Calculated properties

HSE06 gives Sr2Mg2P3 (C2/m) an electronic permittivity of 7.28, a refractive index of 2.70, a birefringence of 0.101, a reflectance below the gap of 0.211 and an electronic polarisability of 27.2 Å³ per formula unit.

HSE06 predicts that Tl2Mn2O7 (Fd-3m) has an electronic permittivity of 7.56, a refractive index of 2.75, a birefringence of 0.000, a reflectance below the gap of 0.218 and an electronic polarisability of 20.0 Å³ per formula unit.

r²SCAN predicts that Y2As4O9 (P-1) has an electronic permittivity of 3.83, an ionic permittivity of 7.92, a refractive index of 1.96, a birefringence of 0.082, a reflectance below the gap of 0.105 and an electronic polarisability of 25.7 Å³ per formula unit.

r2SCANh predicts that Y2Te4O11 (C2/c) has an electronic permittivity of 4.18, a lowest optical vibration at Γ of 44 cm⁻¹ and a highest vibration at Γ, with the longitudinal shift of 836 cm⁻¹.

r²SCAN gives Mg2HgZnS4 (I-42m) an electronic permittivity of 5.08, an ionic permittivity of 4.18, a refractive index of 2.25, a birefringence of 0.078, a reflectance below the gap of 0.149 and an electronic polarisability of 24.9 Å³ per formula unit.

r2SCAN+U and HSE06 predicts that MnAl2TeO8 (Cmmm) has an electronic permittivity of 4.45, an ionic permittivity of 8.10, a refractive index of 2.11, a birefringence of 0.307, a reflectance below the gap of 0.127 and an electronic polarisability of 14.7 Å³ per formula unit.

HSE06 predicts that Sr11Ru4O24 (I41/a) has an electronic permittivity of 5.28, a refractive index of 2.30, a birefringence of 0.037, a reflectance below the gap of 0.155 and an electronic polarisability of 76.2 Å³ per formula unit.

HSE06 predicts that Dy2O2(SO4) (C2/c) has an electronic permittivity of 3.39, a refractive index of 1.84, a birefringence of 0.074, a reflectance below the gap of 0.088 and an electronic polarisability of 11.1 Å³ per formula unit.

r²SCAN gives AgBiS2 (R-3m) an electronic permittivity of 14.6, an ionic permittivity of 73.7, a refractive index of 3.83, a birefringence of 0.474, a reflectance below the gap of 0.343 and an electronic polarisability of 17.4 Å³ per formula unit.

r²SCAN gives KB21H18 (C2) an electronic permittivity of 2.98, an ionic permittivity of 1.70, a refractive index of 1.73, a birefringence of 0.144, a reflectance below the gap of 0.071 and an electronic polarisability of 35.8 Å³ per formula unit.

r2SCAN and HSE06 predicts that HgCo(SCN)4 (I-4) has an electronic permittivity of 3.56, an ionic permittivity of 1.83, a refractive index of 1.89, a birefringence of 0.218, a reflectance below the gap of 0.094 and an electronic polarisability of 31.1 Å³ per formula unit.

r²SCAN gives Na2Sm2Ti3O10 (I4/mmm) (remark: has imaginary modes) an electronic permittivity of 4.60, a refractive index of 2.15, a birefringence of 0.154, a reflectance below the gap of 0.133, an electronic polarisability of 26.7 Å³ per formula unit and a highest polar longitudinal frequency of 910 cm-1.

HSE06 predicts that Bi2Ti4O11 (C2/m) has an electronic permittivity of 5.55, a lowest optical vibration at Γ of -63 cm⁻¹ and a highest vibration at Γ, with the longitudinal shift of 991 cm⁻¹.

r²SCAN predicts that Ca3Si9B36C (R3m) has an electronic permittivity of 8.78, an ionic permittivity of 1.95, a refractive index of 2.96, a birefringence of 0.070, a reflectance below the gap of 0.245 and an electronic polarisability of 84.8 Å³ per formula unit.

HSE06 predicts that K3GaO3 (C2/m) has an electronic permittivity of 2.65, a refractive index of 1.63, a birefringence of 0.060, a reflectance below the gap of 0.057 and an electronic polarisability of 10.5 Å³ per formula unit.

HSE06 predicts that BaIn2Si3O10 (P21/m) has an electronic permittivity of 3.08, a refractive index of 1.75, a birefringence of 0.012, a reflectance below the gap of 0.075 and an electronic polarisability of 20.0 Å³ per formula unit.